DFT results

r2SCAN gives Ti2NbCo3 in #74 a volume of the unit cell of 330.7 Å³, a number of atoms in the cell of 24 and a volume per atom of 13.78 Å³.
HSE06+D3(BJ) predicts that Hf2SnS4Se2 in #156 has a volume of the unit cell of 200.9 Å³ and a number of atoms in the cell of 9.